r2SCAN+rVV10 shifted to the HSE06 gap predicts that KZn2PuCl8 [R-3] has a refractive index at 589 nm (E ⊥ c) of 1.70 and a refractive index along the c axis at 589 nm of 1.72.
HSE gives electrons in TbS2 [P21/c] an absolute Seebeck coefficient S(T = 300 K) at doping level N = 1e+18 cm⁻³ of -364 μV K⁻¹, an absolute Seebeck coefficient S(T = 300 K) at doping level N = 1e+19 cm⁻³ of -177 μV K⁻¹ and an absolute Seebeck coefficient S(T = 300 K) at doping level N = 1e+20 cm⁻³ of -50 μV K⁻¹.
r2SCAN+rVV10 gives Pd2SnO6 [C2/m] a B/G of 1.61, a longitudinal wave velocity of 4.88 km s⁻¹, a shear wave velocity of 2.84 km s⁻¹, an average speed of sound of 3.15 km s⁻¹, a Debye temp. of 413 K and a minimum lattice thermal conductivity of 1.1 W/(m K).
r2SCAN+rVV10 gives NbS2Br2 [C2/m] a Nb phonon band center of 226 1/cm, a S phonon band center of 289 1/cm and a Br phonon band center of 127 1/cm.